First-principles data

formula & space group & functional & result \\
\hline
InTi₂Zr₂ & I4/mmm & r2SCAN meta-GGA & electrons per atom (filled shells, In 5p) 2.3; band centre from the Fermi level (filled shells, In 5p) -2.85 eV \\
PdAs2 & C2/c & DFT-LDA & elastic Debye temperature 308.3 K \\
C₉H₁₁ClCu₂O₁₀ & Cmcm & r²SCAN+rVV10 & energy above hull 138 meV/atom; cohesive energy 4.75 eV/atom; density 1.97 g/cm³ \\
SnIn₃Ba₂ & Pmm2 & r2SCAN meta-GGA & states at the Fermi level 0.39 per eV per atom \\